Computed values

Q: What does r²SCAN+rVV10 give for C16H14N4O2 [P-1, No. 2]?
A: The electrons per atom (filled shells, N 2p) is 3.4 and the band centre from the valence band top (filled shells, N 2p) is -4.71 eV.